Calculated properties

CALYO (CaYAlO4) [Aem2, orthorhombic] / DFT-r2SCAN / unit cell volume (Z = 4): 314.4 Å³